Computed values

We ran r2SCAN+U on Ba3La7Cr7Ti3O30 (space group #1) and found that its cell volume is 603.0 Å³, its number of formula units Z is 1 and its volume per atom is 12.06 Å³.